DFT results

compound; space group; system; theory; phonon thermal conductivity in the a direction inside one 100 nm grain [W/m-K]; lattice thermal conductivity along the b axis within a single 100 nm grain [W/m-K]; phonon thermal conductivity in the c direction inside one 100 nm grain [W/m-K]
Ca5BaTe6; #12; for T = 600 K; r2SCAN+rVV10; 1.6; 1.3; 1.6
Mg2V3O8; C2/m; at 300 K; r2SCAN+U; 3.9; 4.8; 6.0
CaGeS2; #26; for T = 300 K; DFT-r2SCAN; 2.8; 2.2; 1.4
VOCl; #59; for T = 600 K; r2SCAN+U+rVV10; 7.3; 6.6; 0.53
VB2O4; #15; for T = 600 K; r2SCAN+U; 11; 13; 16
Lu3CuO6; P-1; at 600 K; DFT-r2SCAN; 2.8; 2.6; 2.4
trigonal Se; #152; for T = 300 K; r2SCAN+rVV10; 0.85; 0.85; 4.0
DyPS4; #142; for T = 600 K; DFT-r2SCAN; 0.68; 0.68; 0.76